DFT results

alpha-CeIr2Si2; r2SCAN; ρ 11.36 g cm⁻³; energy relative to competing phases -62 meV per atom; cohesive energy 6.64 eV atom⁻¹; D(EF) 0.57 per eV per atom
LiLuTl2 in P4/mmm; linear response in PBEsol; electron-phonon coupling constant λ 0.42